DFT results

PET-OMat-S (machine-learned potential) predicts that SiGe3N4 [Pm, monoclinic] has a unit cell volume of 114.8 Å³ and a number of formula units Z of 1. r²SCAN gives In2Ga4As3NSb2 [P1, triclinic] a unit cell volume of 287.8 Å³ and a number of formula units Z of 1. PBE predicts that tribarium diantimonide (Ba3Sb2) [P-3m1, trigonal] has a cell volume (5 atoms) of 224.9 Å³. r²SCAN predicts that MnCo2Ir [P4/nmm] has a unit cell volume of 198.1 Å³ and a number of atoms in the cell of 16. r²SCAN predicts that Rb4AlGa3Si2Ge2 [Imm2, orthorhombic] has a cell volume V of 716.8 Å³, a number of formula units Z of 2 and a volume per atom of 29.87 Å³. PBEsol predicts that MgCdSTe [Pmc2_1, orthorhombic] has a unit cell volume of 226.3 Å³ and a number of atoms in the cell of 8. rVV10 predicts that Pb4SSeTe2 [Pm, monoclinic] has a unit cell volume of 266.4 Å³ and a number of formula units Z of 1. rev-vdW-DF2 gives CuSnAs [R-3m, rhombohedral] a volume of the conventional unit cell (hexagonal axes, Z = 6) of 379.8 Å³.